We ran DFT-r2SCAN on interstitial P in ordered Ge₀.₁₂₅Si₀.₈₇₅ (space group P4̄3m, no. 215) (remark: with the framework broken) and found that its binding energy of one added P atom is -3.17 eV.